First-principles data

Within DFT (r2SCAN), Sr₂BiRuO₆ (C2/m) is found to have a shear modulus of 39 GPa and a Young's modulus of 106 GPa.

Mn₄CuAl₅ (P4/mmm) was studied in PBEsol+SOC, where its net magnetic moment equals 0.87 μB per atom.

Within r2SCAN + SOC, ordered Cd₀.₅Zn₀.₅Te (Cm) is found to have a undoped Seebeck coefficient (600 K) of -675 μV/K and a undoped Seebeck coefficient (900 K) of -435 μV/K.

C₅H₁₀N₂Se₂ (C2/c) was studied in DFT-PBEsol, where its hole mass (harmonic mean over directions) equals 2.411 m_e.

Co₃Ga₂Ge (Cmmm) was studied in DFT (r2SCAN), where its mean Bader charge (Co) equals -0.27 e, its mean Bader charge (Ga) equals 0.37 e and its mean Bader charge (Ge) equals 0.07 e.

Ag3CrF6 (R-3c) was studied in r2SCAN+U, where its electron density of states mass equals 0.37 m_e, its effective density of conduction states at 300 K equals 5.7e+18 per cm³, its distance to the next conduction band of its spin equals 1.45 eV, its distance to the conduction bottom of the other spin equals 0.05 eV, its hole mass equals 11 m_e and its hole density of states mass equals 8.6 m_e.

BaCa₂(PO₄)₂ (R3̄) was studied in DFT (r2SCAN), where its static dielectric constant equals 12.6.

Within r2SCAN+rVV10, amorphous Ge25Sb20Te55 (remark: a learned potential made the glass; this method failed its lab check; its conductivities tend to be low) is found to have a Allen-Feldman thermal conductivity at 300 K of 0.155 W/(m K) and a thermal diffusivity at 300 K of 0.127 mm²/s.

BaMg2Si2O7 (C2/c) was studied in DFT (r2SCAN), where its elastic constant (C44) equals 61.2 GPa, its elastic constant (C55) equals 48.9 GPa, its elastic constant (C66) equals 39.0 GPa, its elastic constant (C15) equals -0.2 GPa, its elastic constant (C25) equals -2.4 GPa and its elastic constant (C35) equals 4.0 GPa.

Within DFT (r2SCAN), a (100) slab of LiThCu₄ (F4̄3m) is found to have a surface energy of 1.28 J/m².

Within HSE12s, cubic perovskite BaMoO₃ (-0.5% uniaxial strain along [001]) (remark: without LO-TO splitting) is found to have a highest zone-center phonon frequency of 564 cm⁻¹.

Ca₂PdSn₆ (Amm2) was studied in DFT (r2SCAN), where its resistivity times mean free path along worst axis equals 66.3 ×10⁻¹⁶ Ω m².

A (110) slab of Hf₂Nb₂Zn (I4/mmm) (9.4 Å film) was studied in HSEsol, where its computed band gap equals 0.00 eV.

Within hybrid DFT (HSE06), hexagonal LiMnBO₃ is found to have a sizes of the largest moments within atomic spheres (Mn) of 4.15 μB.

Tl₂HgS₂ (P1̄) was studied in r2SCAN+rVV10, where its computed least direct gap equals 1.12 eV.

La-site Zr (Zr_La) in LaGaOS₂ (Pbcm) was studied in r2SCAN with HSE06 band edges, where its transition level above valence band (+1/0) equals 1.94 eV, its transition level below conduction band (+1/0) equals 1.10 eV, its transition level above valence band (0/-1) equals 2.41 eV and its transition level below conduction band (0/-1) equals 0.63 eV.